1. Rb2K2AuBr2Cl in P2/m, +2.4% biaxial strain in the (001) plane: LDA elastic strain energy 2.702 meV/atom, mean in-plane stress σ∥ (positive = tensile) 0.528 GPa
2. wurtzite CdSe in P63mc, -1.5% biaxial strain in the (11-20) plane, other dimensions held: r²SCAN elastic strain energy 5.476 meV/atom, mean in-plane stress σ∥ (positive = tensile) -1.821 GPa
3. Ba2 Bi1 Li2 Sb1 in Imma, under biaxial strain of +2% in the (001) plane, other dimensions fixed: r²SCAN elastic strain energy 5.076 meV/atom, mean in-plane stress σ∥ (positive = tensile) 1.381 GPa
4. Bi2 S2 Te1 in C2/m, -0.75% strain applied along the [100] axis: r2SCAN+D3(BJ) elastic strain energy 0.298 meV/atom, stress along the uniaxial loading direction (positive for tension) -0.441 GPa
5. Br6 Cu1 Hf1 Li1 in R3, under +2.25% shear between [1-100] and [0001]: optB88-vdW elastic strain energy 0.418 meV/atom, τ_shear 0.130 GPa
6. Pt3Au2 in P-3m1, +1% biaxial strain in the (11-20) plane: PET-OMAD-S (machine-learned potential) elastic strain energy 2.840 meV/atom, mean in-plane stress σ∥ (positive = tensile) 2.970 GPa
7. Ra2AuInO4 in P4/mmm, -0.75% biaxial strain in the (110) plane: PET-MAD-S 1.6 (machine-learned potential) elastic strain energy 1.137 meV/atom, mean in-plane stress σ∥ (positive = tensile) -1.252 GPa
8. Ga4C3 in R-3m, +0.8% biaxial strain in the (0001) plane: PBEsol elastic strain energy 1.947 meV/atom, mean in-plane stress σ∥ (positive = tensile) 3.134 GPa
9. Al1 H1 O3 Sr2 in I4mm, -1.5% isotropic strain within the (110) plane: r²SCAN elastic strain energy 4.703 meV/atom, mean in-plane stress σ∥ (positive = tensile) -4.016 GPa
10. In2Ti2O7 in C2/m, +2% biaxial strain in the (001) plane: SevenNet-l3i5 (machine-learned potential) elastic strain energy 5.935 meV/atom, mean in-plane stress σ∥ (positive = tensile) 3.297 GPa
11. Br2 O6 Sb4 Sr1 in I4/mmm, +0.75% isotropic strain within the (001) plane: r2SCAN+D3(BJ) elastic strain energy 1.207 meV/atom, mean in-plane stress σ∥ (positive = tensile) 1.445 GPa
12. C7H9NO2Se in P1, +2.4% strain applied along the [001] axis: PET-OMAD-S+D3(BJ) (machine-learned potential) elastic strain energy 0.492 meV/atom, stress along the uniaxial loading direction (positive for tension) 0.628 GPa